Calculated properties

r2SCAN+rVV10 predicts that RbKNbBr6 in P-31c has a m(Nb) of 0.70 Bohr magnetons.

r2SCAN+rVV10 predicts that BaCa2As2 in P-3m1, #164 has an enthalpy of formation of -1.42 eV atom⁻¹.

r2SCAN meta-GGA predicts that Ta3Fe in P4/mmm, #123 has an unscreened intraband plasma energy of 5.14 eV, a minimum Drude plasma frequency over polarization directions of 3.26 eV, a lowest plasmon energy of 21.54 eV, a localized surface plasmon resonance quality factor −ε_1/ε_2 at 633 nm of 0.23, a fraction of incident sunlight absorbed by an opaque specimen of 37 % and a visible light transmittance of a 10 nm film of 22 %.

r2SCAN+rVV10 gives C6H6N2O4S in P21, #4 a calculated direct band gap of 3.22 eV.

r2SCAN meta-GGA predicts that Rb2BaLaF8 in I-4m2, #119 has an enthalpy of formation of -3.48 eV atom⁻¹.

r2SCAN meta-GGA predicts that Ag2Co2US6 in C2/m, #12 has an enthalpy of formation of -0.72 eV atom⁻¹.

HSE06 hybrid DFT gives C6H4N2Se in P21/c, #14 a calculated direct band gap of 4.28 eV and a calculated energy gap including spin-orbit interaction of 4.28 eV.

r2SCAN meta-GGA predicts that EuGa2As2O7 in R32, #155 has a europium electric field gradient (V_zz) of -7.92 ×10²¹ V/m², a Eu quadrupolar asymmetry parameter η_Q of 0.00, an absolute value of eQV_zz/h at the europium nucleus of 173 MHz, a highest pure quadrupole resonance frequency of europium of 51.9 MHz, a gallium electric field gradient (V_zz) of -3.92 ×10²¹ V/m² and a Ga quadrupolar asymmetry parameter η_Q of 0.00.

r2SCAN meta-GGA predicts that CoNi3Cu2Sn2 in Fmmm, #69 has a V/N of 12.9 Å^3/atom.

r2SCAN+rVV10 gives Ti2SiS5 in P1, #1 a density of 2.89 g/cm³, a decomposition energy (negative if stable) of 38 meV/atom, a cohesive energy (E_coh) of 5.04 eV atom⁻¹ and a DOS at E_F of 0.36 per eV per atom.

r2SCAN meta-GGA gives SrCu2Ga in R-3m, #166 a pressure coefficient dω/dp of the highest optical phonon of 5.5 cm-1/GPa, a Grüneisen constant of the highest-frequency vibration of 1.43, a minimum phonon Gruneisen parameter with a low-frequency cutoff of 50 cm-1 of 1.1 and a K of 58 GPa.

r2SCAN meta-GGA gives La2Pt2Al in C2/c, #15 an aluminum 3p occupation number per atom of 2.1 and a centroid of the occupied Al 3p PDOS (E_F = 0) of -2.59 eV.

r2SCAN+U gives BeMnSi2O6 in C2/c, #15 an electron effective mass m_n* (density of states) of 0.52 m_0, an effective density of states in the conduction band at 300 K of 9.4e+18 per cm³, an energy separation to the next conduction band of the same spin of 0.79 eV, a hole mass of 26 m_0, a density-of-states mass m_d* for holes of 14 m_0 and an effective DOS N_v (T = 300 K) of 1.4e+21 per cm³.

r2SCAN+rVV10 gives amorphous tin zinc magnesium gallium oxide (Sn0.31Zn0.3Mg0.24Ga0.15O1.385) (remark: a learned potential made the glass; this method failed its lab check; its conductivities tend to be low) a thermal conductivity (Allen-Feldman, 100 K) of 0.452 W/(m·K), a thermal conductivity (Allen-Feldman, 150 K) of 0.609 W/(m·K), a thermal conductivity (Allen-Feldman, 200 K) of 0.718 W/(m·K), a thermal conductivity (Allen-Feldman, 250 K) of 0.793 W/(m·K), a thermal conductivity (Allen-Feldman, 400 K) of 0.909 W/(m·K) and a thermal conductivity (Allen-Feldman, 500 K) of 0.943 W/(m·K).

r2SCAN meta-GGA predicts that Ba3AgSbO6 in R-3c, #167 has a silver 4d occupation number per atom of 9.9, a silver 4d band centre (filled states only, valence band top at zero) of -2.15 eV, a barium 5p occupation number per atom of 5.9, a barium 5p band centre (filled states only, valence band top at zero) of -11.20 eV, an antimony 5s occupation number per atom of 0.7 and an antimony 5s band centre (filled states only, valence band top at zero) of -7.49 eV.

r2SCAN meta-GGA gives Nb on Si's site in amorphous Si2N2O (mean over sites, Fermi level at the valence band's top, against bcc Nb and Si) (remark: the same calculation in HSE06 failed its lab check in oxides; a learned potential made the glass) a formation energy of the +1 charge state of 0.29 eV, a formation energy of the 0 charge state of 1.65 eV and a formation energy of the -1 charge state of 3.93 eV.